DFT results

Within r2SCAN, Sc<sub>3</sub>MgRu<sub>2</sub> (P4/mmm, #123) is found to have a G of 44 GPa and a modulus of elasticity of 113 GPa.